Calculated properties

Compound; Symmetry; System; Functional; Work function [eV]
Te3 Zr2(2-1-13); #148; Te (out of Zr3Te2) termination above Zr; r²SCAN+rVV10; 4.51